formula  symmetry  method  electronic heat capacity coefficient γ [mJ/(mol K²)]
V4Mo  R-3m  PBEsol+DMFT  22.425